Reported measurements

As measured, Cu2MnIn (L2_1, Fm-3m, 16 atoms per cell) is found to have a unit-cell volume of 236 Å³.
Ti9Fe2Ru18B8 (P4/mbm, Z = 2, 298 K) was studied experimentally, and its unit-cell volume equals 911.5 Å³.